DFT results

Calculations on InAlB6P4Sb4 (#8) with PET-OMat-S (machine-learned potential) yield a cell volume (32 atoms) of 561.9 Å³ and a volume per atom of 17.56 Å³.
With DFT (PBE), we obtain for NbZr2TiN4 (#65) a unit cell volume of 180.5 Å³ and a number of formula units Z of 2.
Calculations on SrZn2Sn2 (P4/nmm) with r2SCAN meta-GGA yield a conventional cell volume of 243.6 Å³ and a number of atoms in the cell of 10.
Calculations on 1T-PtSe2 (P-3m1) with DFT-LDA yield a unit cell volume of 57.54 Å³ and a number of formula units Z of 1.
With r2SCAN meta-GGA, we obtain for La2Se2Po (#12) a unit cell volume of 338.8 Å³, a number of atoms in the cell of 10 and a volume per atom of 33.88 Å³.
Calculations on TaSc3C3O (#160) with r2SCAN meta-GGA yield a unit-cell volume (hexagonal axes, 24 atoms) of 284.4 Å³.
Calculations on Ga5P2Sb3 (Imm2) with DFT (PBEsol) yield a cell volume of 496.3 Å³ and a number of formula units Z of 2.
Calculations on Ta2Nb2GeSi (#99) with optB86b-vdW yield a volume of the conventional unit cell of 102.0 Å³ and a number of formula units Z of 1.
Calculations on Ge3As2Te6 (#160) with rev-vdW-DF2 yield a unit cell volume (hexagonal axes, 33 atoms) of 917.7 Å³.
With DFT (PBEsol), we obtain for SnCdSeTe (Pmm2) a volume of the unit cell (4 atoms) of 110.6 Å³ and a volume per atom of 27.66 Å³.
Calculations on Ag2CdSiS2Se2 (Fmm2) with DFT-LDA yield a volume of the conventional unit cell (32 atoms) of 728.8 Å³ and a volume per atom of 22.78 Å³.
Calculations on VSc2CoN4 (#1) with r2SCAN meta-GGA yield a unit cell volume (32 atoms) of 333.8 Å³.